Crystal	Space group	System	Theory	Remark	Result
Cs3PbCe3Te8	R-3m	-	r²SCAN+rVV10	-	degree of spin polarization of the current 52 %
trigonal Sr$_{3}$SeS$_{2}$	P$\bar{3}$m1	-	r2SCAN meta-GGA	-	r2SCAN gap without SOC 2.71 eV
Ca4V2O9	P-3c1	holes	r²SCAN+SOC	The holes are so heavy that they may hop rather than move in bands, which the calculation assumes	maximum PF/τ at 300 K 4.7 ×10¹⁰ W/(m K² s); maximum PF/τ at 600 K 3.7 ×10¹⁰ W/(m K² s); maximum PF/τ at 900 K 3.6 ×10¹⁰ W/(m K² s)
BaMnO3	P63mc	-	r²SCAN+D3	-	formation energy per atom -2.7 eV/atom